Computed values

Formula, Symmetry, Theory, E_form [eV per atom]
TiVMoMn, F4̄3m, r2SCAN, -0.10